compound, space group, system, functional, volume per atom [Å³ per atom]
CaMg4Zn4P6, P-3m1, -, DFT-r2SCAN, 18
Pd4Hg2SbTe2, P63/mmc, -, DFT-r2SCAN, 21
K2Sr2NpO6, C2/m, -, DFT-r2SCAN, 19
Au4In3Ge, Pmm2, -, DFT-r2SCAN, 20
BaSrPdAg, Amm2, -1% biaxial strain in the (001) plane, DFT-r2SCAN, 31
ScCuIn2, I4/mmm, -, DFT-r2SCAN, 19
LiMgH3, R3c, -, DFT-HSE06, 9
CaIn2SnO6, R3, at 12 GPa, PET-OMat-S (machine-learned potential), 13